compound, space group, theory, remark, max. atomic moment [μB], saturation magnetic polarisation Js [T], spin polarization ratio at the Fermi energy (absolute value) [%], energy gain of the FM state over the most stable alternative spin configuration [meV per magnetic atom]
Co2Al3, "I4/mmm, No. 139", r2SCAN, the magnetic order is undecided, 0.85, 0.00, 0.00, 0.0